Calculations on NaPbF3 in R3c with PBEsol yield a largest longitudinal piezoelectric stress coefficient of 1.07 C/m², a largest longitudinal piezoelectric strain coefficient of 29.4 pC/N, a largest longitudinal piezoelectric voltage coefficient of 181.0 mV m/N, a largest piezoelectric shear coefficient of 52.6 pC/N, a hydrostatic piezoelectric coefficient of 19.2 pC/N and a largest coupling of a longitudinal thickness vibration of 14.9 %. With r²SCAN, we obtain for ordered Na0.5Li0.5Br in Pmc2_1 a largest longitudinal piezoelectric stress coefficient of 0.38 C/m², a hydrostatic piezoelectric coefficient of 2.8 pC/N, a largest coupling of a longitudinal thickness vibration of 14.9 %, a largest coupling of a shear thickness vibration of 35.2 %, a largest transverse coefficient e31,f of a clamped film of 0.50 C/m² and a largest harvesting figure e31,f²/ε of 5.4 GPa. With PBEsol, we obtain for LiCaLaN2 in P3m1 a largest longitudinal piezoelectric stress coefficient of 2.89 C/m², a largest longitudinal piezoelectric strain coefficient of 89.5 pC/N, a largest longitudinal piezoelectric voltage coefficient of 125.0 mV m/N, a largest piezoelectric shear coefficient of 173.0 pC/N, a hydrostatic piezoelectric coefficient of 4.5 pC/N and a largest coupling of a longitudinal thickness vibration of 16.7 %.